DFT results

isotropic Eliashberg theory in PBEsol, with spin-orbit coupling run on Ti4WIr3 (Im-3m) finished: superconducting temperature by isotropic Eliashberg theory, with spin-orbit coupling = 4.0 K